DFT results

At the r²SCAN level, LaYIn6 (P-6m2, no. 187) shows a width of hyperbolic range of 0.00 eV and a mean interband ε2 from 800 to 2500 nm of 60.
At the r²SCAN level, SrAg4Au2 (Cmmm, no. 65) shows a width of hyperbolic range of 0.00 eV and a mean interband ε2 from 800 to 2500 nm of 26.
According to r²SCAN, HoCu2Ge2 (I4/mmm, no. 139) has a width of hyperbolic range of 0.00 eV and a mean interband ε2 from 800 to 2500 nm of 27.
According to r²SCAN, ScHf4C3N2 (R-3m) has a width of hyperbolic range of 0.00 eV and a mean interband ε2 from 800 to 2500 nm of 11.
At the r²SCAN level, MgPd12Ag3 (P4/mmm, no. 123) shows a width of hyperbolic range of 0.00 eV and a mean interband ε2 from 800 to 2500 nm of 32.
According to r²SCAN, Sr2Cu4InGe3 (P-4m2, no. 115) has a width of hyperbolic range of 0.00 eV and a mean interband ε2 from 800 to 2500 nm of 27.
At the r²SCAN level, SrLa3Ir (Imma, no. 74) shows a width of hyperbolic range of 0.00 eV and a mean interband ε2 from 800 to 2500 nm of 35.
According to r2SCAN+rVV10, AuGeTe2 (Pmm2, no. 25) has a width of hyperbolic range of 0.00 eV and a mean interband ε2 from 800 to 2500 nm of 54.